Simulation summary

r²SCAN run on MgAg8Ga6 (R-3, No. 148) finished: (ρλ)_max (worst transport axis) = 15.4 ×10⁻¹⁶ Ω m²
r²SCAN+rVV10 run on P-62m Pd2Ge(10-10) on Fm-3m TiN(100) finished: interfacial work of separation = 1.86 J/m^2, smallest cross-interface atomic separation = 2.21 Å, contact potential difference (CPD) = 1.85 eV
r²SCAN+U run on CuNiCoF6 (C2/c) finished: cell volume per atom = 11.2 Å^3/atom
r²SCAN+U run on La2CuFeO6 (P21/c) finished: E_hull = 0.0 meV per atom, theoretical density = 6.91 g/cm3